Formula & Space group & Functional & D(E$_F$) [per eV per atom] \\
\hline
NbNi$_4$Pt & #216 & r2SCAN & 0.51 \\
RhSb2O6 & P42/mnm & r2SCAN & 0.21 \\
Pt$_6$CuSb & #123 & r2SCAN & 0.77 \\
Y$_8$P$_4$Se$_3$ & #12 & r2SCAN & 0.43 \\
Hf$_2$Al$_6$Ge & #12 & r2SCAN & 0.43 \\
La$_3$Ge$_3$Si & #44 & r2SCAN & 0.50 \\
SrPd$_3$Ga$_4$ & #123 & r2SCAN & 0.40 \\
La$_2$CuAu & #31 & r2SCAN & 0.53 \\
Ba$_2$MgZn$_3$Ga$_4$ & #115 & r2SCAN & 0.43 \\
Hf$_2$CrCo$_3$ & #166 & r2SCAN & 0.84 \\
Sc$_2$Au$_7$Zn$_{12}$ & #147 & r2SCAN & 0.34 \\
PdRuO$_4$ & #65 & r2SCAN & 0.30 \\
Ca$_3$AgIn$_3$Sn$_2$ & #189 & r2SCAN & 0.21 \\
HfCoZn$_2$ & #59 & r2SCAN & 0.43 \\
Sr$_2$MgAg$_4$Zn$_3$ & #115 & r2SCAN & 0.44 \\
CrPd2Pt5 & I4/mmm & r2SCAN & 1.34 \\
Ti$_3$Ru$_2$Pd & #123 & r2SCAN & 0.89 \\
Sr$_3$CaZn$_8$ & #160 & r2SCAN & 0.60 \\
Eu$_3$Ga$_2$As$_4$ & #15 & r2SCAN+rVV10 & 0.069 \\
Co2Ni2Ir5 & C2/m & r2SCAN & 1.02 \\
Sr3Zn4Sn4 & Immm & r2SCAN & 0.31 \\
Ir$_2$HfSi & #63 & r2SCAN & 0.57 \\
Sc$_3$MgFe & #51 & r2SCAN & 0.74 \\
Y$_2$NiRuAl & #44 & r2SCAN & 0.59 \\
Ca$_2$AgIn$_8$ & #123 & r2SCAN & 0.47 \\
Ho$_2$Ni$_2$In & #65 & r2SCAN & 0.50 \\
MgZn$_4$ & #63 & r2SCAN & 0.24 \\
LiPdAu$_2$O$_4$ & #12 & r2SCAN & 0.41 \\
Pd$_2$PtAu$_2$ & #12 & r2SCAN & 0.99 \\
Sr3Pd4Sb4 & Immm & r2SCAN+rVV10 & 0.41 \\
Ba$_2$Mg$_2$Zn$_{15}$ & #166 & r2SCAN & 0.39 \\
RuRh$_5$ & #123 & r2SCAN & 1.14 \\